Calculated properties

Ti2RuMo (P4/mmm)
functional: DFT (PBEsol)
ΔHf: -0.42 eV atom⁻¹

Sc2TiN3 (I4/mmm)
functional: r2SCAN meta-GGA
ΔHf: -2.08 eV atom⁻¹

BaCaCl4 (P21/c)
functional: r²SCAN+rVV10
ΔHf: -2.89 eV atom⁻¹

rocksaline MgMoN2
functional: DFT (PBE)
ΔHf: -0.88 eV atom⁻¹

lithium hexafluorobismuthate (LiBiF6) (P42/m)
functional: r2SCAN meta-GGA
ΔHf: -2.31 eV atom⁻¹

Sn(TeO3)2 (P21)
functional: r2SCAN meta-GGA
ΔHf: -1.31 eV atom⁻¹

Ta3O4 (P-1)
functional: r2SCAN meta-GGA
ΔHf: -2.43 eV atom⁻¹

LiAgGe (P63/mmc)
functional: r2SCAN meta-GGA
ΔHf: -0.12 eV atom⁻¹